{"compound": "NiRh₄Zn₂Ge (nickel rhodium zinc germanide)", "space_group": "P4/mmm", "method": "DFT-r2SCAN", "orbital-resolved DOS at E_F for Ni 3d (eV⁻¹ per Ni atom)": 0.67, "orbital-resolved DOS at E_F for Rh 4d (eV⁻¹ per Rh atom)": 0.30, "orbital-resolved DOS at E_F for Zn 3d (eV⁻¹ per Zn atom)": 0.009, "orbital-resolved DOS at E_F for Ge 4s (eV⁻¹ per Ge atom)": 0.026, "orbital-resolved DOS at E_F for Ge 4p (eV⁻¹ per Ge atom)": 0.095}
{"compound": "Cs₃AgPo", "space_group": "P6₃/m", "method": "r2SCAN+rVV10", "orbital-resolved DOS at E_F for Ag 4d (eV⁻¹ per Ag atom)": 0.006, "orbital-resolved DOS at E_F for Po 6p (eV⁻¹ per Po atom)": 0.10}
{"compound": "intermetallic YFeNi₄", "space_group": "P6̄m2", "method": "DFT-r2SCAN", "orbital-resolved DOS at E_F for Y 4d (eV⁻¹ per Y atom)": 0.36, "orbital-resolved DOS at E_F for Fe 3d (eV⁻¹ per Fe atom)": 0.66, "orbital-resolved DOS at E_F for Ni 3d (eV⁻¹ per Ni atom)": 0.62}
{"compound": "MnPt4", "space_group": "C2/m", "method": "DFT-r2SCAN", "orbital-resolved DOS at E_F for Mn 3d (eV⁻¹ per Mn atom)": 0.22, "orbital-resolved DOS at E_F for Pt 5d (eV⁻¹ per Pt atom)": 0.87}
{"compound": "LaAcCuSe₄ (lanthanum actinium copper selenide)", "space_group": "P2₁/m", "method": "r2SCAN+rVV10", "orbital-resolved DOS at E_F for La 5d (eV⁻¹ per La atom)": 0.013, "orbital-resolved DOS at E_F for La 4f (eV⁻¹ per La atom)": 0.015, "orbital-resolved DOS at E_F for Cu 3d (eV⁻¹ per Cu atom)": 0.069, "orbital-resolved DOS at E_F for Ac 6d (eV⁻¹ per Ac atom)": 0.012, "orbital-resolved DOS at E_F for Ac 5f (eV⁻¹ per Ac atom)": 0.011, "orbital-resolved DOS at E_F for Se 4p (eV⁻¹ per Se atom)": 0.098}
{"compound": "intermetallic MgAu₁₄Sn", "space_group": "Amm2", "method": "DFT-r2SCAN", "orbital-resolved DOS at E_F for Au 5d (eV⁻¹ per Au atom)": 0.090, "orbital-resolved DOS at E_F for Sn 5s (eV⁻¹ per Sn atom)": 0.11, "orbital-resolved DOS at E_F for Sn 5p (eV⁻¹ per Sn atom)": 0.49}
{"compound": "intermetallic La₃Pd₃Bi₄", "space_group": "I4̄3d", "method": "r2SCAN+rVV10", "orbital-resolved DOS at E_F for La 5d (eV⁻¹ per La atom)": 0.70, "orbital-resolved DOS at E_F for La 4f (eV⁻¹ per La atom)": 0.10, "orbital-resolved DOS at E_F for Pd 4d (eV⁻¹ per Pd atom)": 0.34, "orbital-resolved DOS at E_F for Bi 6s (eV⁻¹ per Bi atom)": 0.019, "orbital-resolved DOS at E_F for Bi 6p (eV⁻¹ per Bi atom)": 0.76}
{"compound": "HfNiSi₂ (hafnium nickel silicide)", "space_group": "Immm", "method": "DFT-r2SCAN", "orbital-resolved DOS at E_F for Hf 5d (eV⁻¹ per Hf atom)": 0.66, "orbital-resolved DOS at E_F for Ni 3d (eV⁻¹ per Ni atom)": 0.63, "orbital-resolved DOS at E_F for Si 3p (eV⁻¹ per Si atom)": 0.22}
{"compound": "CaRuB₄ (calcium ruthenium boride)", "space_group": "Pbam", "method": "DFT-r2SCAN", "orbital-resolved DOS at E_F for Ca 3d (eV⁻¹ per Ca atom)": 0.14, "orbital-resolved DOS at E_F for Ru 4d (eV⁻¹ per Ru atom)": 1.15, "orbital-resolved DOS at E_F for B 2p (eV⁻¹ per B atom)": 0.15}
{"compound": "Ti₃Nb₃Si₄ (titanium niobium silicide)", "space_group": "Amm2", "method": "DFT-r2SCAN", "orbital-resolved DOS at E_F for Ti 3d (eV⁻¹ per Ti atom)": 0.50, "orbital-resolved DOS at E_F for Nb 4d (eV⁻¹ per Nb atom)": 0.39, "orbital-resolved DOS at E_F for Si 3p (eV⁻¹ per Si atom)": 0.076}
{"compound": "AgAu₈Ge₂ (silver gold germanide)", "space_group": "C2/m", "method": "DFT-r2SCAN", "orbital-resolved DOS at E_F for Ag 4d (eV⁻¹ per Ag atom)": 0.045, "orbital-resolved DOS at E_F for Au 5d (eV⁻¹ per Au atom)": 0.095, "orbital-resolved DOS at E_F for Ge 4s (eV⁻¹ per Ge atom)": 0.070, "orbital-resolved DOS at E_F for Ge 4p (eV⁻¹ per Ge atom)": 0.50}
{"compound": "Ta6Mn5Fe", "space_group": "Immm", "method": "DFT-r2SCAN", "orbital-resolved DOS at E_F for Ta 5d (eV⁻¹ per Ta atom)": 0.33, "orbital-resolved DOS at E_F for Mn 3d (eV⁻¹ per Mn atom)": 0.31, "orbital-resolved DOS at E_F for Fe 3d (eV⁻¹ per Fe atom)": 1.10}
{"compound": "intermetallic MgZr₂Sn", "space_group": "I4/mmm", "method": "DFT-r2SCAN", "orbital-resolved DOS at E_F for Zr 4d (eV⁻¹ per Zr atom)": 0.88, "orbital-resolved DOS at E_F for Sn 5s (eV⁻¹ per Sn atom)": 0.007, "orbital-resolved DOS at E_F for Sn 5p (eV⁻¹ per Sn atom)": 0.15}
{"compound": "V5WRu6", "space_group": "P2/m", "method": "DFT-r2SCAN", "orbital-resolved DOS at E_F for V 3d (eV⁻¹ per V atom)": 0.90, "orbital-resolved DOS at E_F for W 5d (eV⁻¹ per W atom)": 0.67, "orbital-resolved DOS at E_F for Ru 4d (eV⁻¹ per Ru atom)": 0.42}
{"compound": "Sr₂PtBr (strontium platinum bromide)", "space_group": "P2₁/m", "method": "r2SCAN+rVV10", "orbital-resolved DOS at E_F for Sr 4d (eV⁻¹ per Sr atom)": 0.43, "orbital-resolved DOS at E_F for Pt 5d (eV⁻¹ per Pt atom)": 0.091, "orbital-resolved DOS at E_F for Br 4p (eV⁻¹ per Br atom)": 0.043}
{"compound": "intermetallic Zr₃Cu₄Sn₆", "space_group": "I4/mmm", "method": "DFT-r2SCAN", "orbital-resolved DOS at E_F for Zr 4d (eV⁻¹ per Zr atom)": 0.65, "orbital-resolved DOS at E_F for Cu 3d (eV⁻¹ per Cu atom)": 0.057, "orbital-resolved DOS at E_F for Sn 5s (eV⁻¹ per Sn atom)": 0.016, "orbital-resolved DOS at E_F for Sn 5p (eV⁻¹ per Sn atom)": 0.15}